Formula; Space group; Method; Result
KI2; I4/mmm; r2SCAN+rVV10; average volume per atom 43.7 Å^3/atom
Sn4Au2Cu; C2/m; DFT (r2SCAN); theoretical band-gap energy (incl. SOC) 0.00 eV